{"compound": "monoclinic Au-In compound Au4In", "space_group": "P21/c", "method": "DFT (r2SCAN)", "reflectance (450 nm) [%]": 61, "reflectance (550 nm) [%]": 69, "reflectance (633 nm) [%]": 71, "reflectance (650 nm) [%]": 72}
{"compound": "hexagonal sodium copper gold telluride (Na2CuAuTe2)", "space_group": "P-6m2", "method": "r2SCAN+rVV10", "reflectance (450 nm) [%]": 31, "reflectance (550 nm) [%]": 27, "reflectance (633 nm) [%]": 26, "reflectance (650 nm) [%]": 26}
{"compound": "monoclinic platinum titanium sulfide (PtTi4S8)", "space_group": "C2/m", "method": "DFT (r2SCAN)", "reflectance (450 nm) [%]": 34, "reflectance (550 nm) [%]": 34, "reflectance (633 nm) [%]": 40, "reflectance (650 nm) [%]": 40}
{"compound": "LaPd3Au9", "space_group": "C2/m", "method": "DFT (r2SCAN)", "reflectance (450 nm) [%]": 51, "reflectance (550 nm) [%]": 56, "reflectance (633 nm) [%]": 56, "reflectance (650 nm) [%]": 56}
{"compound": "Hf4NiPd", "space_group": "P4/mcc", "method": "DFT (r2SCAN)", "reflectance (450 nm) [%]": 48, "reflectance (550 nm) [%]": 58, "reflectance (633 nm) [%]": 61, "reflectance (650 nm) [%]": 62}
{"compound": "orthorhombic Y-Pt-Zn compound Y2PtZn5", "space_group": "Cmcm", "method": "DFT (r2SCAN)", "reflectance (450 nm) [%]": 51, "reflectance (550 nm) [%]": 68, "reflectance (633 nm) [%]": 74, "reflectance (650 nm) [%]": 75}
{"compound": "tetragonal Zr-Pd-In compound Zr2Pd9In", "space_group": "P4/mmm", "method": "DFT (r2SCAN)", "reflectance (450 nm) [%]": 65, "reflectance (550 nm) [%]": 63, "reflectance (633 nm) [%]": 60, "reflectance (650 nm) [%]": 60}
{"compound": "PdNF", "space_group": "P-1", "method": "r2SCAN+rVV10", "reflectance (450 nm) [%]": 28, "reflectance (550 nm) [%]": 20, "reflectance (633 nm) [%]": 24, "reflectance (650 nm) [%]": 25}
{"compound": "tetragonal cobalt nickel palladium nitride (CoNi2PdN)", "space_group": "P4/mmm", "method": "DFT (r2SCAN)", "reflectance (450 nm) [%]": 41, "reflectance (550 nm) [%]": 50, "reflectance (633 nm) [%]": 54, "reflectance (650 nm) [%]": 54}
{"compound": "tetragonal Sr-Pd-Zn-Sn compound Sr2PdZn3Sn4", "space_group": "P-4m2", "method": "DFT (r2SCAN)", "reflectance (450 nm) [%]": 55, "reflectance (550 nm) [%]": 53, "reflectance (633 nm) [%]": 49, "reflectance (650 nm) [%]": 49}
{"compound": "MgPd2Ga8", "space_group": "C2/m", "method": "DFT (r2SCAN)", "reflectance (450 nm) [%]": 71, "reflectance (550 nm) [%]": 71, "reflectance (633 nm) [%]": 70, "reflectance (650 nm) [%]": 70}
{"compound": "Mg3ZnBi", "space_group": "P21/m", "method": "DFT (r2SCAN)", "reflectance (450 nm) [%]": 64, "reflectance (550 nm) [%]": 63, "reflectance (633 nm) [%]": 63, "reflectance (650 nm) [%]": 63}
{"compound": "YIn2F4", "space_group": "I4/mmm", "method": "DFT (r2SCAN)", "reflectance (450 nm) [%]": 60, "reflectance (550 nm) [%]": 60, "reflectance (633 nm) [%]": 61, "reflectance (650 nm) [%]": 61}
{"compound": "hexagonal Mg-Ni-Sn compound Mg2NiSn", "space_group": "P63/mmc", "method": "DFT (r2SCAN)", "reflectance (450 nm) [%]": 62, "reflectance (550 nm) [%]": 55, "reflectance (633 nm) [%]": 57, "reflectance (650 nm) [%]": 57}
{"compound": "tetragonal Ti-Ni-Ru compound Ti2NiRu", "space_group": "P4/mmm", "method": "DFT (r2SCAN)", "reflectance (450 nm) [%]": 53, "reflectance (550 nm) [%]": 50, "reflectance (633 nm) [%]": 46, "reflectance (650 nm) [%]": 46}
{"compound": "rhombohedral Ni2SbSe3", "space_group": "R-3m", "method": "r2SCAN+rVV10", "reflectance (450 nm) [%]": 55, "reflectance (550 nm) [%]": 57, "reflectance (633 nm) [%]": 60, "reflectance (650 nm) [%]": 61}